DFT results

- tetragonal barium tungsten oxide: r2SCAN+rVV10 εs 8.6 [measured: static permittivity 8 (ceramic, microwave frequency)]